DFT results

crystal	symmetry	method	result
Mg2As	I4/mmm	r2SCAN	resistivity times mean free path along worst axis 62.2 ×10⁻¹⁶ Ω m²
Sr2AuIn	P21/m	r2SCAN	resistivity times mean free path along worst axis 54.5 ×10⁻¹⁶ Ω m²
HfTi6Mn2	C2/m	r2SCAN	resistivity times mean free path along worst axis 33.9 ×10⁻¹⁶ Ω m²
Sc7Ag2Te2	Imm2	r2SCAN	resistivity times mean free path along worst axis 97.5 ×10⁻¹⁶ Ω m²; spin polarisation of current 15 %
ZnGa6Al12	R-3	r2SCAN	resistivity times mean free path along worst axis 11.7 ×10⁻¹⁶ Ω m²
ordered FeCoNiGa0.5Al0.5	P-4m2	r2SCAN	resistivity times mean free path along worst axis 11.3 ×10⁻¹⁶ Ω m²; spin polarisation of current 88 %
Zr2Nb4Ge3C3	C2/c	r2SCAN	resistivity times mean free path along worst axis 30.7 ×10⁻¹⁶ Ω m²
Ti2Cu2Au	P4/mbm	r2SCAN	resistivity times mean free path along worst axis 25.0 ×10⁻¹⁶ Ω m²